With r2SCAN+rVV10, we obtain for tetragonal CaLa2NSn [P4/mmm] a states at the Fermi level of 0.44 per eV per atom. Calculations on tetragonal O5Sb5Tb9 [P4/n] with r2SCAN meta-GGA yield a states at the Fermi level of 0.23 per eV per atom. With r2SCAN meta-GGA, we obtain for tetragonal AlNi12Zn3 [P4/mmm] a states at the Fermi level of 0.63 per eV per atom. With r2SCAN meta-GGA, we obtain for tetragonal CoRuZr2 [P4/mmm] a states at the Fermi level of 0.46 per eV per atom. With r2SCAN meta-GGA, we obtain for CePdSb2 [P4/nmm] a states at the Fermi level of 0.76 per eV per atom. With r2SCAN meta-GGA, we obtain for monoclinic Ag4AuSe2 [Cc] a states at the Fermi level of 0.34 per eV per atom. Calculations on monoclinic GeLaZn11 [C2/m] with r2SCAN meta-GGA yield a states at the Fermi level of 0.28 per eV per atom. Calculations on 6H-Ba3Ir2O9Sm with r2SCAN meta-GGA yield a states at the Fermi level of 0.28 per eV per atom. Calculations on orthorhombic LaMn4O12Sr3 [Pmm2] with r2SCAN+U yield a states at the Fermi level of 0.099 per eV per atom. Calculations on cubic CaSnSrZn [F-43m] with r2SCAN meta-GGA yield a states at the Fermi level of 0.063 per eV per atom. Calculations on CaLa3Sn2 [Ibam] with r2SCAN meta-GGA yield a states at the Fermi level of 0.38 per eV per atom. With r2SCAN meta-GGA, we obtain for monoclinic RhSr3Zn3 [C2/m] a states at the Fermi level of 0.62 per eV per atom. With r2SCAN meta-GGA, we obtain for tetragonal CuPd9Ti2 [P4/mmm] a states at the Fermi level of 0.57 per eV per atom. Calculations on Mg2CoB6 [Pbam] with r2SCAN meta-GGA yield a states at the Fermi level of 0.18 per eV per atom. Calculations on orthorhombic B6NbTi2V2 [Cmmm] with r2SCAN meta-GGA yield a states at the Fermi level of 0.24 per eV per atom. Calculations on tetragonal Ga2IrRuSr [I-4m2] with r2SCAN meta-GGA yield a states at the Fermi level of 0.56 per eV per atom. Calculations on monoclinic Co2Hf4In4Sn [P2/m] with r2SCAN meta-GGA yield a states at the Fermi level of 0.37 per eV per atom. With r2SCAN meta-GGA, we obtain for cubic AgPd4Se8 [F-43m] a states at the Fermi level of 0.45 per eV per atom. With r2SCAN meta-GGA, we obtain for tetragonal CoGdSi [P4/nmm] a states at the Fermi level of 0.53 per eV per atom. Calculations on orthorhombic PtZnZr [Pnma] with r2SCAN meta-GGA yield a states at the Fermi level of 0.52 per eV per atom. Calculations on orthorhombic AgBi2Pd8 [Immm] with r2SCAN meta-GGA yield a states at the Fermi level of 0.41 per eV per atom. Calculations on Sc3PdCu8 [P3m1] with r2SCAN meta-GGA yield a states at the Fermi level of 0.62 per eV per atom. Calculations on tetragonal BGa2Rh2Sr [P4/mmm] with r2SCAN meta-GGA yield a states at the Fermi level of 0.51 per eV per atom. With r2SCAN meta-GGA, we obtain for orthorhombic NbRu [Pmma] a states at the Fermi level of 0.36 per eV per atom.